Calculated properties

At the r2SCAN+D3(BJ) level, a 2D sheet of S8 V1 Zr3 (R$\bar{3}$m) (2 ML) shows a calculated bandgap energy of 0.00 eV.
At the r2SCAN+U level, F1 Li2 Mn1 O2 (P$\bar{1}$) shows a volume of 8.9 Å³/atom.
According to r2SCAN+rVV10, Zr2AsSe6 (C2/m) (remark: metallic, and in good metals electrons carry most of the heat) has a K/G of 2.57, a compressional wave velocity of 3.04 km/s, a shear wave velocity of 1.54 km/s, an average sound velocity of 1.73 km/s, a Debye temperature θ$_D$ of 175 K and a κ$_{min}$ of 0.39 W/(m K).
At the HSE06 level, YZr4O9 (P1) shows a calculated lowest direct bandgap of 1.06 eV.
According to r2SCAN, Fe2 Ni1 V1 (R$\bar{3}$m) has a magnetization M of 0.78 μB per atom.
According to HSE06, RaSbO2At (Cmcm) has a calculated lowest direct bandgap of 3.36 eV, a calculated SOC-corrected band gap of 2.58 eV and a calculated spin-orbit-corrected direct band-gap energy of 2.94 eV.
At the r2SCAN level, Cu3 La1 S3 (R$\bar{3}$) shows an energy above the convex hull of 38 meV atom⁻¹, a cohesive energy of the solid of 4.53 eV/atom and a crystallographic density D$_x$ of 5.37 g/cm³.
At the HSE06 level, HfTa2WC4 (Cm) shows a calculated bandgap energy of 0.00 eV.
At the r2SCAN level, MgZnGeO4 (P4122) shows an electric field gradient V$_{zz}$ at Mg of -0.81 ×10²¹ V/m², a quadrupole asymmetry parameter for magnesium of 0.63, a Mg NQCC (absolute value) of 3.88 MHz, a position of the highest-frequency peak in the magnesium NQR spectrum of 1.09 MHz, an electric field gradient V$_{zz}$ at Zn of -2.43 ×10²¹ V/m² and a quadrupole asymmetry parameter for zinc of 0.93.
At the LDA level, Al6 Co1 Cu2 Ir1 (P3m1) (+2.25% shear, axes [0001] and [1$\bar{1}$00]) shows a density of states within about 0.2 eV of the Fermi energy of 0.257 states/eV per atom.
At the LDA level, ordered MoSSe$_{0.5}$Te$_{0.5}$ (P3m1) (-1% isotropic strain within the (0001) plane) shows a harmonic average of the effective mass of holes over crystal directions of 1.182 m_e.
According to r2SCAN, Al11 Cu1 Mg17 (Cm) has a ΔE$_f$ of -0.03 eV/atom.